Simulation summary

| formula | space group | functional | result |
|---|---|---|---|
| HfNi4Al8 | I4/mmm, tetragonal | r²SCAN | worst-axis resistivity scaling figure of merit ρ_0 × λ 15.3 ×10⁻¹⁶ Ω m² |
| La2CuZnO6 | R-3 | r²SCAN | worst-axis resistivity scaling figure of merit ρ_0 × λ 52.2 ×10⁻¹⁶ Ω m²; current spin polarization 100 % |